DFT results

crystal	space group	case	functional	result
InGaN2	P-4m2	uniaxial strain ε = -1.2% along [001]	SevenNet-0 (machine-learned potential)	strain energy 0.700 meV atom⁻¹; σ (uniaxial, tension positive) -1.324 GPa
spinel zinc thioaluminate	-	-	r2SCAN	static dielectric constant ε0 10.6
AcMoO3	Pnma	-	r2SCAN+U	crystallographic density Dx 8.75 g/cc; E_hull (compound itself excluded from the hull) -105 meV atom⁻¹
RbKNa4As2	R-3m	-	r2SCAN	magnetic moment per atom 0.00 μB/atom
TlBiO2(NO3)2	P2/c	-	HSE06	calculated minimum direct band gap 2.89 eV
La2CoFeO6	C2/m	-	r2SCAN+U	crystallographic density Dx 6.82 g/cc
wurtzite aluminum nitride	-	-	time-dependent LDA	energy of the dominant peak in the electron energy-loss spectrum from time-dependent DFT 21.1 eV
RhCuAl	F-43m	-	r2SCAN	bulk modulus B 150 GPa